crystal & space group & system & method & remark & result \\
\hline
Y2Ir5B2 & R-3m & - & r2SCAN & - & density of states at the Fermi energy including spin-orbit interaction 0.33 per eV per atom; E_coh (SOC) 6.64 eV atom⁻¹ \\
CaPdZn₂Ge & No. 44 & - & r2SCAN & - & worst-axis ρ_0λ 12.3 ×10⁻¹⁶ Ω m² \\
Na4PbGe2S6 & C2 & - & r2SCAN & without LO-TO splitting & maximum zone-center phonon frequency (no LO-TO splitting) 397 cm^-1 \\
NaUO4 & R-3m & - & PBEsol & - & wavenumber of the lowest-lying optical phonon at the Brillouin zone centre (negative if imaginary) 118.0 cm^-1 \\
TlVAsO₆ & No. 5 & - & r2SCAN & - & maximum spin moment within an atomic sphere 0.74 Bohr magnetons \\
Ba₂CoInO₅ & No. 4 & - & r2SCAN+U & - & shear modulus G 33.2 GPa; Young's modulus E 87.2 GPa; negative ratio of transverse to axial strain 0.31; mass density 6.18 g/cm^3; B 75.8 GPa; universal anisotropy factor A_U 1.8 \\
PrInSe₂ & No. 38 & - & r2SCAN & - & formation enthalpy -1.62 eV atom⁻¹ \\
Sn2OF2 & C2/m & (010) surface, ending in Sn over 2 F, from the bulk band edges & r2SCAN+rVV10 & - & surface ionisation energy 5.65 eV \\
CeAuSn & P63mc & - & r2SCAN & - & splitting between the top valence band and the next same-spin band 0.00 eV \\
MgY2SiN4 & I-42m & - & r2SCAN & - & static k value 12.3 \\
Na5Cr3F14 & P21/c & - & r2SCAN+U & - & pressure coefficient of the band gap dE_g/dP 26.1 meV/GPa; theoretical band-gap deformation potential dE_g/d ln V -1.24 eV; theoretical direct-gap volume deformation potential a_V -1.25 eV; slope of ln(magnetic moment) vs. ln(volume) 0.02; B 47.6 GPa \\
C14H24N2NiO15P4 & C2/c & +2% biaxial strain in the (001) plane & r2SCAN+rVV10 & - & lattice parameter a 18.98 Å; lattice parameter b 17.74 Å; lattice parameter c 7.100 Å; mass density 1.911 g/cm^3; average distance from each atom to its closest neighbor 1.170 Å; shortest bond length from N to its first coordination sphere 1.333 Å \\